Crystal	Space group	Theory	Remark	Result
MnP-type NiGe	-	MACE-MPA-0 (machine-learned potential)	-	unit-cell volume (Z = 4) 109.7 Å³; volume per atom 13.72 Å³
hexagonal O2 Si1	No. 180	PBE+D3	-	volume of the unit cell (Z = 3) 124.2 Å³
rhombohedral Al1 Bi1 Fe2 O6	No. 146	MACE-MPA-0 (machine-learned potential)	-	unit cell volume (hexagonal axes) 344.8 Å³; number of formula units Z 3; volume per atom 11.49 Å³
orthorhombic Nb1 Pt14 V1	No. 44	SevenNet-0 (machine-learned potential)	-	unit cell volume 502.3 Å³; number of formula units Z 2; volume per atom 15.70 Å³
monoclinic Hf1 N8 Si5	No. 6	MACE-MPA-0 (machine-learned potential)	-	unit cell volume (Z = 1) 161.2 Å³; volume per atom 11.51 Å³
orthorhombic Cs3 S4 Ti1	No. 25	PBEsol	-	unit cell volume 515.2 Å³; number of atoms in the cell 16
trigonal Al1 Ga2 P2 Sb1	No. 156	PBE	-	unit cell volume (6 atoms) 142.2 Å³
rhombohedral La1 N1 O1 Sr1	No. 160	MACE-MPA-0+D3(BJ) (machine-learned potential)	-	volume of the unit cell (hexagonal axes) 213.7 Å³; number of formula units Z 3; volume per atom 17.81 Å³
monoclinic Ba1 La1 O6 Sr1 Ta1	No. 8	r2SCAN	-	volume of the conventional unit cell (20 atoms) 313.9 Å³; volume per atom 15.70 Å³
orthorhombic Bi1 F1 O1	No. 57	SevenNet-l3i5+D3(BJ) (machine-learned potential)	-	conventional cell volume 178.7 Å³; number of atoms in the cell 12
monoclinic Ti₆C₃N₂H	No. 12	r2SCAN	-	conventional cell volume (24 atoms) 236.9 Å³
hexagonal Fe1 Sb1 Zr1	No. 186	r2SCAN	doubtful	cell volume V (6 atoms) 113.2 Å³; volume per atom 18.86 Å³